Within r²SCAN+rVV10, Cd(OH)Br (P63mc) is found to have an energy cost of exfoliation per unit area (ΔE_exf) of 45.0 meV Å⁻², an exfoliation energy of 137 meV atom⁻¹, a rigid-layer exfoliation energy of 65.8 meV Å⁻², a vacuum level difference between the two sides of the monolayer of 3.59 eV and a monolayer thickness excluding van der Waals radii of 3.66 Å.
WTiN3 (Pnma) was studied in r2SCAN meta-GGA, where its density ρ equals 9.83 g cm⁻³, its atomization energy per atom equals 6.34 eV atom⁻¹ and its electronic density of states at the Fermi level N(EF) equals 0.26 per eV per atom.
Ni8BaP4 (I4/m) was studied in r2SCAN meta-GGA, where its mean Bader effective charge QB of Ba equals 1.31 e, its mean Bader effective charge QB of Ni equals 0.10 e and its mean Bader effective charge QB of P equals -0.52 e.
CuPaPO (P4/nmm) was studied in r2SCAN meta-GGA, where its protactinium 6d occupation number per atom equals 2.1, its band center ε_6d − EF of occupied Pa states equals -5.42 eV, its protactinium 5f occupation number per atom equals 1.8, its band center ε_5f − EF of occupied Pa states equals -2.12 eV, its copper 3d occupation number per atom equals 9.7 and its band center ε_3d − EF of occupied Cu states equals -3.99 eV.